DFT-r2SCAN gives CaTiIrAl in P4/nmm, #129 (under biaxial strain of -1.5% in the (110) plane) a relative change in the (110) interplanar spacing of 1.229 %. DFT-HSE06 gives NaClF in I4/mmm, #139 (under biaxial strain of -0.8% in the (110) plane) a relative change in the (110) interplanar spacing of 0.668 %. DFT-r2SCAN gives VIr$_{2}$Rh in P4/mmm, #123 (under biaxial strain of -2% in the (110) plane) a relative change in the (110) interplanar spacing of 1.183 %. DFT-r2SCAN predicts that bismuth oxytelluride (Bi$_{2}$O$_{2}$Te) in I4/mmm, #139 (under biaxial strain of -0.8% in the (110) plane) has a relative change in the (110) interplanar spacing of 0.485 %.